compound & method & remark & result \\
\hline
hexagonal Co(0001) on a rhombohedral MnTiO3(0001) substrate & r²SCAN+rVV10 with HSE06 band edges & this method failed a lab check: a barrier's change between two metals on one substrate & n-type SBH 1.81 eV; p-type SBH 1.55 eV \\
V(110) on TiO2(110) (brookite structure) & r²SCAN+rVV10 with HSE06 band edges & - & n-type SBH 0.256 eV \\
face-centered cubic Ag(111) on a tetragonal Ca2ZnN2(001) substrate & r²SCAN+rVV10 with HSE06 band edges & this method failed a lab check: a barrier's change between two metals on one substrate & n-type SBH 1.16 eV; p-type SBH 0.443 eV \\
YRh5 on top of 4H-SiC(0001) & r²SCAN with HSE06 band edges & this method failed its lab check & n-type SBH 1.39 eV; p-type SBH 1.75 eV \\
Ga on top of InAlP2(001) & r²SCAN with HSE06 band edges & this method failed a lab check: a barrier's change between two contacts on one III–V crystal; this method failed a lab check: a barrier's change between two nitrides or other such compounds on Si or Ge & n-type SBH 1.09 eV; p-type SBH 1.14 eV \\
Pd(110)/1L PtSe2 junction & r²SCAN+rVV10 with HSE06 band edges & this method failed a lab check: a barrier's change between two contacts, against spectra & n-type SBH 1.113 eV; p-type SBH 0.628 eV \\
Mg2Cu on diamond(001) & r²SCAN with HSE06 band edges & this method failed its lab check & n-type SBH 4.51 eV; p-type SBH 0.78 eV \\
TaGe2 on InP(001) & r²SCAN with HSE06 band edges & this method failed a lab check: a barrier's change between two contacts on one III–V crystal; this method failed a lab check: a barrier's change between two nitrides or other such compounds on Si or Ge & n-type SBH 0.39 eV; p-type SBH 0.95 eV \\
PdBi2/1L GaS junction & r²SCAN+rVV10 with HSE06 band edges & this method failed a lab check: a barrier's change between two contacts, against spectra & n-type SBH 0.361 eV; p-type SBH 2.91 eV \\
Ca-terminated CaZrO3(010) with a Rh(001) overlayer & r²SCAN+rVV10 with HSE06 band edges & - & n-type SBH 2.51 eV \\
Bi on top of CdSe(0001) & r²SCAN with HSE06 band edges & this method failed a lab check: a barrier's change between two contacts on one III–V crystal; this method failed a lab check: a barrier's change between two nitrides or other such compounds on Si or Ge & n-type SBH 0.113 eV; p-type SBH 1.30 eV \\
tetragonal CuAl2(110) on a cubic AlAs(110) substrate & r²SCAN+rVV10 with HSE06 band edges & this method failed a lab check: a barrier's change between two metals on one substrate & n-type SBH 0.85 eV; p-type SBH 1.13 eV \\
YIr2 on top of InGaP2(001) & r²SCAN with HSE06 band edges & this method failed its lab check & n-type SBH 0.56 eV; p-type SBH 1.17 eV \\
amorphous BaSrO (70% Ba)/4H-SiC interface & r²SCAN with hybrid band edges & a learned potential made the glass; this method failed a lab check: barrier for electrons & conduction-edge offset (Ba0.7Sr0.3O1 minus 4H-SiC) -0.406 eV \\
Pnma Ir2Si(100) on P-43m Cu3NbSe4(100) & r²SCAN+rVV10 with HSE06 band edges & this method failed a lab check: a barrier's change between two metals on one substrate & n-type SBH 0.974 eV; p-type SBH 1.17 eV \\
cubic TiN(100) on a cubic Gd3Ga5O12(110) substrate & r²SCAN+rVV10 with HSE06 band edges & this method failed a lab check: a barrier's change between two metals on one substrate; 4f levels left out & n-type SBH 1.31 eV; p-type SBH 3.89 eV \\